Simulation summary

compound, symmetry, functional, cell volume V [Å³], number of formula units Z
YScNi, P-62m, r2SCAN meta-GGA, 190.5, 3